First-principles data

* ScAlSiO<sub>5</sub> [No. 51]: r2SCAN net moment 0.00 μB/formula unit
* FePd<sub>3</sub>Ni<sub>2</sub> [No. 65]: r2SCAN net moment 6.01 μB/formula unit
* Mg<sub>3</sub>In<sub>5</sub> [No. 139]: r2SCAN+rVV10 net moment 0.00 μB/formula unit
* BaVAs<sub>2</sub>O<sub>8</sub> [No. 12]: PBEsol (remark: other calculations of this phase find no net moment) net moment 1.00 μB/formula unit
* Sr8Al7 [P213]: r2SCAN (remark: the magnetic order is undecided) net moment 2.86 μB/formula unit
* Rb<sub>2</sub>AgNbS<sub>4</sub> [No. 70]: r2SCAN+rVV10 net moment 0.00 μB/formula unit
* Y<sub>2</sub>AlGe [No. 38]: r2SCAN net moment 0.00 μB/formula unit
* ScHfSe<sub>4</sub> [No. 10]: r2SCAN+rVV10 net moment 0.00 μB/formula unit
* RhAl3 [P63/mmc]: r2SCAN net moment 0.00 μB/formula unit
* Cr<sub>6</sub>PAs<sub>3</sub> [No. 36]: PBE (remark: another spin order may be lower) net moment 4.0 μB/formula unit
* SrCaRu2O6 [Imm2]: PBEsol (remark: another spin order may be lower) net moment 3.50 μB/formula unit
* Ni2CrWO8 [Amm2]: r2SCAN net moment 0.00 μB/formula unit
* BiMoS<sub>3</sub> [No. 14]: r2SCAN+rVV10 net moment 0.00 μB/formula unit
* MgB<sub>2</sub>C<sub>2</sub> [No. 58]: r2SCAN net moment 0.00 μB/formula unit
* NbZrTiO<sub>6</sub> [No. 156]: WC (remark: another spin order may be lower) net moment 0.97 μB/formula unit
* PtAu<sub>2</sub>F<sub>8</sub> [No. 2]: r2SCAN+rVV10 net moment 0.00 μB/formula unit
* Ba<sub>3</sub>HfTiMnO<sub>9</sub> [No. 156]: HSE06 (remark: another spin order may be lower) net moment 3.0 μB/formula unit
* WO<sub>2</sub>(SeO<sub>4</sub>) [No. 14]: HSE06+D3 net moment 0.00 μB/formula unit
* Cu4Mo5O17 [P-1]: r2SCAN net moment 0.00 μB/formula unit
* LuMn2Sb2 [P-3m1]: PBEsol net moment 0.00 μB/formula unit
* AgSi2P3 [Cmc21]: HSEsol net moment 0.00 μB/formula unit
* MnCrTiO6 [P42nm]: r2SCAN+U net moment 5.00 μB/formula unit
* Cr<sub>2</sub>Ru<sub>3</sub>Ir<sub>3</sub> [No. 69]: LDA (remark: another spin order may be lower) net moment 1.18 μB/formula unit
* B2 FeCo: PBEsol net moment 4.5 μB/formula unit